Within r2SCAN+SOC, a neutral thorium monovacancy (V_Th) in Ge2 Ir2 Th1 in P4/nmm (40-atom supercell, referenced to the pure elements) (remark: doubtful: it includes the strain energy of another functional's geometry) is found to have a formation energy E_f of 4.81 eV.
A neutral Pt interstitial in Zr6PtGe2 in P31m (27-atom cell, from the pure elements) was studied in DFT (PBEsol), where its formation energy E_f equals -0.13 eV.
A neutral copper monovacancy (v_Cu) in Cu1 Ga2 V1 in P4/mmm (32-atom supercell, referenced to the pure elements) was studied in PET-OMat-S (machine-learned potential), where its formation energy E_f equals 0.68 eV.
Within DFT (LDA), a neutral Ga-on-Al antisite in Al2GaB3N6 in P31m (36-atom cell, from the pure elements) (remark: doubtful: it includes the strain energy of another functional's geometry) is found to have a formation energy E_f of 1.96 eV.
A neutral Co vacancy (next to 4 Al and 4 Hf) in HfCo3Al2 in P-3m1 (36-atom cell, from the pure elements) was studied in DFT (r2SCAN) (remark: doubtful), where its formation energy E_f equals 0.94 eV.
A neutral selenium monovacancy (V_Se) (site 4 of 5) in S3 Se5 Zn8 in R3m (48-atom supercell, referenced to the pure elements) was studied in hybrid DFT (HSE06), where its formation energy E_f equals 3.80 eV.
A neutral oxygen monovacancy (v_O) in calcium pyrovanadate in P-1 (2i, frac. coords. 0.04 0.9 0.63, μ_O at the O-rich limit) was studied in DFT (r2SCAN), where its formation energy E_f equals 4.04 eV.
Within PET-MAD-S 1.6 (machine-learned potential), a neutral tin monovacancy (V_Sn) (site 2 of 3) in Ni3 Pd1 Sn4 Sr2 in P-4m2 (30-atom supercell, referenced to the pure elements) is found to have a formation energy E_f of 2.09 eV.
Neutral vanadium on the niobium site in Mo5 Nb2 V5 in C2/m (36-atom supercell, referenced to the pure elements) was studied in r2SCAN+SOC (remark: doubtful: it includes the strain energy of another functional's geometry), where its formation energy E_f equals -0.09 eV.
A neutral strontium monovacancy (V_Sr) (site 1 of 2) in Ga1 Ru1 Sr2 in R3m (28-atom supercell, referenced to the pure elements) was studied in MACE-MPA-0 (machine-learned potential), where its formation energy E_f equals 1.91 eV.
A neutral oxygen interstitial (O_i) in C1 Ga6 Ta10 in P-31m (34-atom supercell, referenced to the pure elements) was studied in DFT (PBEsol), where its formation energy E_f equals -3.21 eV.
Within r2SCAN+U, a neutral Al vacancy in AlW3O8 in P-1 (Al-rich) is found to have a formation energy E_f of 5.57 eV.
A neutral lead monovacancy (V_Pb) in minium (red lead) (8h position, fractional coordinates 0.15, 0.16, 0, under lead-rich conditions) was studied in DFT (r2SCAN), where its formation energy E_f equals 5.30 eV.
A neutral gallium monovacancy (V_Ga) in Ga2 Sc5 Te1 in Fmmm (32-atom supercell, referenced to the pure elements) was studied in PET-OMAD-S (machine-learned potential), where its formation energy E_f equals 2.36 eV.
Within r2SCAN+rVV10, a neutral germanium monovacancy (V_Ge) in germanium(IV) sulfate in C2/c (Ge-rich regime) is found to have a formation energy E_f of 8.55 eV.
A neutral W-on-Se antisite (next to 2 Ta and 1 W) in TaWSe4 in Pmma (24-atom cell, from the pure elements) was studied in OFR2 (remark: doubtful: it includes the strain energy of another functional's geometry), where its formation energy E_f equals 4.53 eV.
Within r2SCAN+D4, a neutral native strontium interstitial (Sr_i) in Br1 I1 N2 Sr4 in R-3m (32-atom supercell, referenced to the pure elements) (remark: doubtful: it includes the strain energy of another functional's geometry) is found to have a formation energy E_f of 5.02 eV.
A neutral Sc-on-In antisite (site 2 of 2) in Sc4NiIn3 in P4/mmm (32-atom cell, from the pure elements) was studied in MACE-MPA-0 (machine-learned potential), where its formation energy E_f equals 0.78 eV.
Within DFT (r2SCAN), a neutral copper monovacancy (V_Cu) in B2 Cu2 S3 Se1 in C2 (Cu-rich regime) is found to have a formation energy E_f of 0.25 eV.
Within DFT (r2SCAN), a neutral oxygen monovacancy (V_O) (4-fold site) in Nb2 O6 Sr1 Ta2 in P4/mmm (33-atom supercell, referenced to the pure elements) is found to have a formation energy E_f of 6.60 eV.
Within DFT (r2SCAN), a neutral iron monovacancy (V_Fe) in Fe1 Nb1 P1 in Pnma (Fe-rich regime) is found to have a formation energy E_f of 1.04 eV.
Within r2SCAN+rVV10, a neutral tungsten monovacancy (V_W) in 2H-tungsten ditelluride (W-rich regime) is found to have a formation energy E_f of 3.26 eV.
A neutral oxygen monovacancy (V_O) in Ba2 Ir1 O6 Sc1 in Fm-3m (30-atom supercell, referenced to the pure elements) was studied in DFT (r2SCAN), where its formation energy E_f equals 3.82 eV.
Neutral hafnium on the rhodium site (Hf_Rh) in Hf2 Rh1 Zr1 in P4/mmm (32-atom supercell, referenced to the pure elements) was studied in BEEF-vdW (remark: doubtful: it includes the strain energy of another functional's geometry), where its formation energy E_f equals 3.11 eV.